Simulation summary

NaLi₂As (space group P6₃/mmc) by r²SCAN → cell volume (8 atoms) 162.6 Å³, volume per atom 20.33 Å³
CaGaSnN₃ (space group Cc) by HSE06 → cell volume 347.8 Å³, number of formula units Z 4